DFT results

## tetragonal LiRbS in P4/nmm, #129
r²SCAN+rVV10 results
heat of formation: -1.4 eV atom⁻¹

## In2GaAlAs4 in R3m
rev-vdW-DF2 results
remark: doubtful: it includes the strain energy of another functional's geometry
heat of formation: -0.3 eV atom⁻¹

## hexagonal GaCoBiO₆ in P6₃22, #182
r²SCAN+U+rVV10 results
heat of formation: -1.2 eV atom⁻¹

## orthorhombic Zn₃IrTa₄ in Pmmm, #47
DFT (PBEsol) results
heat of formation: -0.1 eV atom⁻¹